First-principles data

Within PET-OMat-S (machine-learned potential), BaSb₂ [Pa-3, no. 205] is found to have a unit cell volume of 570.7 Å³, a number of atoms in the cell of 12 and a volume per atom of 47.56 Å³.

sodium chlorostannate (Na₂SnCl₆) [Fm-3m, no. 225] was studied in DFT-r2SCAN, where its unit cell volume (36 atoms) equals 945.4 Å³ and its volume per atom equals 26.26 Å³.

PdAuCuIn [F222, no. 22] was studied in DFT-PBEsol, where its unit cell volume (16 atoms) equals 250.7 Å³.

Within DFT-r2SCAN, Ca₂TiSnSi₂O₁₀ [P-1, no. 2] is found to have a unit cell volume (16 atoms) of 189.9 Å³.

Within DFT-r2SCAN, Rb₂PdPtO₄ [P1, no. 1] is found to have a unit cell volume (Z = 3) of 516.1 Å³.

Within DFT-PBE, zinc-blende CdTe [F-43m] is found to have a unit cell volume (Z = 4) of 287.0 Å³.

Pd₆SiAs [Pmc2₁, no. 26] was studied in MS2, where its unit cell volume (Z = 2) equals 236.0 Å³ and its volume per atom equals 14.75 Å³.

Sc₄O₄TeS₂ [Amm2, no. 38] was studied in DFT-r2SCAN, where its unit cell volume (22 atoms) equals 337.0 Å³ and its volume per atom equals 15.32 Å³.